We ran HSE06 on a nearest-neighbor Mg_{Si}–Cu_{i} pair in α-quartz silica [P3_221] (remark: Mg_Si–Cu_i can rearrange into a lower defect; the host may rearrange around Mg_Si(0)) and found that its binding energy ((Mg_{Si}-Cu_{i})[+2] from Mg_{Si}[0] + Cu_{i}[+2], positive if bound) is 1.92 eV. When a nearest-neighbor P_{Si}–H_{i} pair in tetragonal hafnium silicate (HfSiO4) [I4_1/amd] is calculated with PBE0, the binding energy ((P_{Si}-H_{i})[+2] from P_{Si}[+1] + H_{i}[+1], positive if bound) is -0.37 eV, the binding energy ((P_{Si}-H_{i})[0] from P_{Si}[+1] + H_{i}[−1], positive if bound) is 0.65 eV and the binding energy ((P_{Si}-H_{i})[−2] from P_{Si}[−1] + H_{i}[−1], positive if bound) is 0.11 eV. When a nearest-neighbor Li_{Ga}–Ti_{Ga} pair in monoclinic gallium oxide is calculated with HSE06, the binding energy ((Li_{Ga}-Ti_{Ga})[+2] from Li_{Ga}[+1] + Ti_{Ga}[+1], positive if bound) is 0.00 eV, the binding energy ((Li_{Ga}-Ti_{Ga})[+1] from Li_{Ga}[0] + Ti_{Ga}[+1], positive if bound) is 0.52 eV, the binding energy ((Li_{Ga}-Ti_{Ga})[0] from Li_{Ga}[−1] + Ti_{Ga}[+1], positive if bound) is 0.86 eV and the binding energy ((Li_{Ga}-Ti_{Ga})[−1] from Li_{Ga}[−2] + Ti_{Ga}[+1], positive if bound) is 1.29 eV. We ran HSE06 on a nearest-neighbor H_{i}–H_{i} pair in 4H-silicon carbide and found that its binding energy ((H_{i}-H_{i})[+2] from H_{i}[+1] + H_{i}[+1], positive if bound) is -0.24 eV, its binding energy ((H_{i}-H_{i})[0] from H_{i}[−1] + H_{i}[+1], positive if bound) is 1.76 eV and its binding energy ((H_{i}-H_{i})[−2] from H_{i}[−1] + H_{i}[−1], positive if bound) is -0.32 eV.